Crystal, Space group, Case, Method, Change of the net moment by a vacancy [μB]
Tc2CoRu, "Cmcm, no. 63", neutral Co monovacancy (V_Co), DFT-r2SCAN, 0.00
KTl3Cr2V2Cl10F2, "P1, no. 1", neutral vanadium monovacancy (v_V), DFT-r2SCAN, 4.27
AgZn2O(BO3), "P21/c, no. 14", neutral O monovacancy (V_O), DFT-HSE06, 0.00
Ba4SbTe2Br, "I4/mmm, no. 139", neutral Br monovacancy (V_Br), r2SCAN+rVV10, 1
RbGaH3, P21/c, neutral Ga vacancy, DFT-r2SCAN, 1
Ba4SiTe2, "I-42d, no. 122", neutral Te monovacancy (V_Te), r2SCAN+rVV10, 0.00
NbSbO5, "Cc, no. 9", neutral O monovacancy (V_O), DFT-PBEsol, 0.00